Calculations on rhombohedral SrBiO$_3$ (R3) (300 K) with r2SCAN yield a lattice thermal conductivity κ$_L$ of 2.4 W/(m K), a κ$_{lat}$ without phonon-isotope scattering of 2.4 W/(m K), a κ$_{ph}$ with boundary scattering for 100 nm grains of 1.8 W/(m K), a lattice thermal diffusivity (D$_{lat}$) of 1.1 mm²/s, a constant-volume heat capacity of 2.15 MJ/(m³ K) and an anharmonic phonon line width in % of frequency (heat-capacity-weighted average) of 4.9.